Crystal, Symmetry, System, Method, Remark, Result
LaLuV2O8, I-4m2, +1% biaxial strain in the (001) plane, PBEsol, -, calculated smallest direct gap 2.994 eV
La6N3SeS2, C2/m, -, r2SCAN, -, interband ε2 (3 eV) 3.8; interband ε2 (5 eV) 7.8
I4/mmm NbGa3(112) on Fm-3m NdN(100), -, -, r2SCAN+rVV10, this method failed a lab check: work of separation, work of separation 1.61 J/m²
BaAgBiTe₃, "P2₁/m, No. 11", -, HSE06, -, calculated least direct gap 1.39 eV; calculated band gap with spin-orbit coupling 0.53 eV; calculated least direct gap with spin-orbit coupling 0.62 eV
amorphous Sn70In20Zn10 oxide, -, -, r2SCAN+rVV10, a learned potential made the glass; this method failed its lab check; its conductivities tend to be low, Allen-Feldman thermal conductivity at 300 K 0.783 W/(m K); thermal diffusivity at 300 K 0.317 mm²/s
Ga₃PAs₂, "Cmc2₁, No. 36", -, r2SCAN, -, calculated band gap 1.20 eV
CdZn₄O₅, "I4̄m2, No. 119", Li substitutional on Cd, HSE06, further charges may be stable, transition level above valence band (+1/0) 0.00 eV; transition level below conduction band (+1/0) 1.88 eV; transition level above valence band (0/-1) 0.20 eV; transition level below conduction band (0/-1) 1.69 eV
RbLi2Br2Cl, Cmcm, -, r2SCAN+rVV10, -, energy above hull 40 meV/atom; cohesive energy 3.30 eV/atom; density 3.03 g/cm³
C₁₂H₁₂CdCl₂N₄, "P1̄, No. 2", -, r2SCAN+rVV10 shifted to the HSE06 gap, -, onset of direct absorption at 1 per μm 4.60 eV; calculated onset above band gap 0.10 eV; onset of direct absorption at 10 per μm 4.72 eV; direct absorption at 589 nm 0.00 per μm; efficiency of an ideal solar cell 0.5 μm thick by direct absorption 0.0 %
Ba₂Ir₂SnSi, "P4mm, No. 99", -, HSE06, -, calculated band gap 0.00 eV
Nb2Mn3Ir, C2/m, 193Ir Mössbauer spectrum, r2SCAN, -, isomer shift against Ir metal (Ir) 1.82 mm/s
Sr₅Sn₃, "I4/mcm, No. 140", -, r2SCAN, -, nearest neighbours (Sn–Sn) 2.92 Å; nearest neighbours (Sr–Sn) 3.37 Å
NiCu₂Pt, "P4/mmm, No. 123", -, LDA, without LO-TO splitting, top optical phonon 261 cm-1
Ba₂Sr₂Se₃Te, "Pmmm, No. 47", +2% biaxial strain in the (001) plane, PBEsol, doubtful, mean electron mass 0.37 m_e
Ta2TiMoSi4, Pmm2, +0.5% uniaxial strain along [010], HISS, -, volume 15.0 Å³/atom
HgZn3Te4, Pmn21, -, r2SCAN, signs depend on the cell's orientation, second-harmonic coefficient (d33) 103 pm/V; second-harmonic coefficient (d31) -42.0 pm/V; second-harmonic coefficient (d32) -38.9 pm/V
Ru₇B₃, "P6₃mc, No. 186", "neutral vacancy on the Ru sublattice, site 6c at 0.46 0.54 0.5, Ru-rich", r2SCAN, -, unrelaxed formation energy 1.76 eV; change of net moment 0.0 μB
FeCoP, "Pnma, No. 62", reaction: uptake_S, the RPA on a reaction (on r2SCAN's orbitals), -, energy given off on taking up solid S by the RPA 0.73 eV per S atom
La₂Co₂SiC, "Immm, No. 71", -, r2SCAN, -, states at the Fermi level per eV per atom of its element (La 5d) 0.59; states at the Fermi level per eV per atom of its element (La 4f) 0.063; states at the Fermi level per eV per atom of its element (Co 3d) 0.66; states at the Fermi level per eV per atom of its element (Si 3p) 0.32; states at the Fermi level per eV per atom of its element (C 2p) 0.20
Nb2CoIrNi8, P-4m2, +0.8% uniaxial strain along [100], r2SCAN, -, density of states within about 0.4 eV of the Fermi level 0.747 states/eV per atom; spin polarisation near the Fermi level -23.08 %; largest spin moment on one atom 1.830 μB
BaZr2O5, C2/m, -, Boltzmann equation in r2SCAN, -, "share of the lattice thermal conductivity that is tunnelling between modes at 300 K by the Boltzmann equation in r2SCAN 36.14 %; ratio of the best direction's lattice thermal conductivity to the worst's at 300 K by the Boltzmann equation in r2SCAN 1.89; lattice thermal conductivity in its worst direction at 300 K by the Boltzmann equation in r2SCAN 1.25 W/(m K); mean width of the phonons, as a share of their frequency, at 300 K by the Boltzmann equation in r2SCAN 5.51 %; mean lattice thermal conductivity in r2SCAN at 300 K 1.77 W/(m K)"
Sr₂P₂Se₆, "P2₁/c, No. 14", -, r2SCAN+rVV10, -, mean phonon frequency (Sr) 101 cm-1; mean phonon frequency (P) 386 cm-1; mean phonon frequency (Se) 134 cm-1
NiGeF6, R-3, -, PBEsol, -, lowest optical phonon at the zone centre (negative if imaginary) 135.9 cm⁻¹
orthorhombic Rb₂MoO₄ (111), "Pnma, No. 62", -, PBEsol, perhaps lowered by a distortion, surface energy 0.22 J/m2
Ga₃BAs₂Sb₂, "Pmm2, No. 25", -, PBEsol, -, bulk modulus 68 GPa
non-crystalline silicon magnesium oxide (Mg/(Si+Mg) = 0.14), -, -, r2SCAN+rVV10, a learned potential made the glass, mean Born charge (Mg) 1.98 e; mean Born charge (O) -1.61 e; mean Born charge (Si) 3.17 e
TiPd₅Au₆, "Cmmm, No. 65", -, r2SCAN, -, interband ε2 (3 eV) 13; interband ε2 (5 eV) 5.3
CuC₃NH₄I, "P1̄, No. 2", -, r2SCAN+rVV10, -, nearest neighbours (H–C) 1.08 Å; nearest neighbours (N–C) 1.34 Å; nearest neighbours (N–Cu) 1.99 Å; nearest neighbours (Cu–I) 2.60 Å
wurtzite GaN, P63mc, S on N's site next to interstitial F, HSE06, the host may rearrange around S_N–F_i(+2), transition level above valence band (+2/0) 0.47 eV; transition level below conduction band (+2/0) 2.73 eV
FrMnF₃, "R3̄m, No. 166", -, r2SCAN+U, -, "electrons per atom (filled shells, Mn 3d) 5.2; band centre from the valence band top (filled shells, Mn 3d) -1.94 eV; electrons per atom (filled shells, F 2p) 5.8; band centre from the valence band top (filled shells, F 2p) -3.91 eV"
InGaSe2I2, Cm, -1.5% biaxial strain in the (010) plane, HISS, -, calculated band gap 2.37 eV
CaNiGe2, Cmcm, -, r2SCAN, -, interband ε2 (0.5 eV) 41; interband ε2 (0.75 eV) 32; interband ε2 (1 eV) 23; interband ε2 (1.25 eV) 15; interband ε2 (1.5 eV) 12; interband ε2 (2 eV) 11